We ran r2SCAN+D4 on Bi4Te2Se (R-3m) and found that its total magnetic moment per formula unit is 0.00 μB.